First-principles data

- Ge3SiTiW (C2): r2SCAN+SOC volume of the unit cell (12 atoms) 180.7 Å³, volume per atom 15.06 Å³
- LaCo2AsN (Cmcm): r2SCAN meta-GGA volume of the conventional unit cell (Z = 4) 292.4 Å³
- NSr2 (P6_3mc): r2SCAN+rVV10 cell volume V 176.0 Å³, number of formula units Z 2
- Pt3V (Pm-3m): r2SCAN meta-GGA volume of the unit cell 59.28 Å³, number of atoms in the cell 4, volume per atom 14.82 Å³
- Co6Ga2Mn3Sn (P-3m1): CHGNet 0.3.0 (machine-learned potential) volume of the conventional unit cell (Z = 1) 147.4 Å³
- C4MoNb2Ta (Cm): r2SCAN meta-GGA unit cell volume 176.3 Å³, number of atoms in the cell 16
- BaO8Sb2Si (C2/m): r2SCAN meta-GGA unit-cell volume (24 atoms) 350.3 Å³
- face-centered cubic Li: PET-OMAD-S (machine-learned potential) cell volume V (4 atoms) 80.89 Å³, volume per atom 20.22 Å³
- AsO5Sb (P2_1/c): r2SCAN+rVV10 volume of the conventional unit cell (Z = 4) 361.2 Å³
- Sn2Hg4Se3Te3 (Cm): MACE-MPA-0 (machine-learned potential) volume of the conventional unit cell 690.8 Å³, number of atoms in the cell 24
- Ba8Fe3GaSe4 (Cm): r2SCAN meta-GGA conventional cell volume (Z = 2) 1177 Å³
- Au2Si2Y (I4/mmm): r2SCAN meta-GGA cell volume (Z = 2) 183.7 Å³
- rock-salt CZr: DFT-LDA cell volume V 99.99 Å³, number of formula units Z 4
- Cs3H3MoO3 (R3): PET-MAD-S 1.6+D3(BJ) (machine-learned potential) unit cell volume (hexagonal axes, Z = 3) 597.5 Å³, volume per atom 19.92 Å³
- Ag2PdCl6 (R-3): r2SCAN+rVV10 cell volume (hexagonal axes, Z = 3) 589.7 Å³, volume per atom 21.84 Å³
- BiIZn (Cmcm): r2SCAN+D3(BJ)-ATM volume of the conventional unit cell (Z = 4) 433.0 Å³